First-principles data

| Crystal | Symmetry | System | Functional | Remark | Result |
|---|---|---|---|---|---|
| Pd5CuCd4 | P4/mmm | under uniaxial strain of +1.5% in the [110] direction | r²SCAN | - | unit-cell parameter a 3.076 angstrom; c-axis lattice parameter 17.29 angstrom; density 10.61 g cm⁻³; average distance from each atom to its closest neighbor 2.748 angstrom; minimum first-shell coordination distance d_min of Pd 2.598 angstrom; largest Pd–ligand distance in the first coordination shell 3.076 angstrom |
| Mn4Fe2Ga3 | P-3m1 | - | r²SCAN | - | PDOS(EF) of manganese 3d orbitals per eV per atom of Mn 0.57; PDOS(EF) of iron 3d orbitals per eV per atom of Fe 0.73; PDOS(EF) of gallium 4s orbitals per eV per atom of Ga 0.054; PDOS(EF) of gallium 4p orbitals per eV per atom of Ga 0.24 |
| alpha-V3S | - | (110) facet, top layer V, then 2 V | r²SCAN | - | perpendicular relaxation of the outermost vanadium atoms away from the slab's central plane -0.39 angstrom |
| PdF3 | R-3c | - | BLYP | - | density of states within about 0.2 eV of the Fermi energy 0.770 states/eV per atom |
| HfZrO4 | Cmmm | Cu on Hf's site | HSE | - | transition level ε(+/-) measured from the VBM 0.70 eV; transition level ε(+/-) measured down from the CBM 4.61 eV; transition level ε(-/2-) measured from the VBM 1.22 eV; transition level ε(-/2-) measured down from the CBM 4.08 eV; transition level ε(2-/3-) measured from the VBM 3.67 eV; transition level ε(2-/3-) measured down from the CBM 1.64 eV |
| Tl2PaCl6 | P21/c | - | r2SCAN+rVV10 | - | net spin moment 0.00 μB/atom |
| LaMg2In3 | P63/mmc | - | r²SCAN | - | Bader volume averaged over La sites 26.0 Å³; Bader volume averaged over Mg sites 9.6 Å³; Bader volume averaged over In sites 36.7 Å³ |
| P6/mmm LaZn5(0001) on P21 Te2O5(001) | - | - | r2SCAN+rVV10 with HSE06 band edges | this method failed a lab check: a barrier's change between two metals on one substrate | n-SBH 0.284 eV; p-SBH 3.05 eV |